Computed values

BPt (space group P63/mmc) | GGA-PBEsol | cell volume V 44.14 Å³ | number of atoms in the cell 4 | volume per atom 11.04 Å³